SrLaGa$_3$O$_7$ [Cmm2, No. 35] by HSE06 => calculated direct gap E$_g$^dir 5.04 eV
Li$_2$CuP$_4$O$_{12}$ [P$\bar{1}$, No. 2] by HSE06 => calculated direct gap E$_g$^dir 4.71 eV